Calculated properties

1. W3Se2S4 [P3m1, #156]: r2SCAN+rVV10 calculated change in the smallest direct energy gap per unit volumetric strain -1.54 eV, K 36.3 GPa
2. SiAsSe [Pnna, #52]: r2SCAN+rVV10 calculated change in the smallest direct energy gap per unit volumetric strain -0.24 eV, K 23.4 GPa